Simulation summary

Formula & Symmetry & Theory & Result \\
\hline
NH4At & Imm2, orthorhombic & mBEEF & conventional cell volume 210.7 Å³; number of formula units Z 2 \\
BaSr2IrO6 & C2/m & hybrid DFT (HSE06) & conventional cell volume 316.6 Å³; number of atoms in the cell 20; volume per atom 15.83 Å³ \\
RbCu2Si & R-3m, rhombohedral & DFT (r2SCAN) & conventional cell volume (hexagonal axes) 274.4 Å³; number of formula units Z 3 \\
CsHgBr3 & P3_121, trigonal & r²SCAN+rVV10 & conventional cell volume (Z = 3) 540.8 Å³ \\